Simulation summary

| Compound | Space group | Theory | Result |
|---|---|---|---|
| Co6H | C2/m | DFT-r2SCAN | magnetic moment per formula unit 10.97 μB |
| TiZr2N | Immm | DFT-r2SCAN | net magnetic moment 0.00 μB/formula unit |
| OsC3O3I2 | C2/m | r2SCAN+D3 | magnetic moment 0.00 μB/formula unit |
| VCuK2Se2S2 | Fdd2 | DFT-r2SCAN | total magnetic moment 0.00 μB/formula unit |
| SnHgNa2 | P4/nmm | DFT-r2SCAN | magnetic moment per formula unit 0.00 μB |
| Nb2CrFe | P4/mmm | DFT-r2SCAN | total spin moment per formula unit 1.3 μB |
| Cs2GeBr2F4 | I4/mmm | DFT-PBEsol | magnetic moment 0.00 μB/formula unit |
| Ba3Ti2O6 | I4/mmm | DFT-r2SCAN | magnetic moment per formula unit 0.00 μB |